formula & symmetry & method & λ$_{e}$-ph & mean free path of electrons at room temperature [nm] \\
\hline
monoclinic Ti$_{3}$VC$_{2}$Si$_{2}$ & No. 6 & r2SCAN & 0.471 & 4.918 \\